Simulation summary

When AlCoFeZr in F4̄3m, No. 216 is calculated with r²SCAN, the 3p orbital population per Al atom (occupied states) is 2.5 and the centroid of the occupied Al 3p PDOS (EF = 0) is -2.90 eV.